Computed values

formula; symmetry; method; conventional cell volume (12 atoms) [Å³]
CdPtSn; F-43m; r2SCAN; 260.4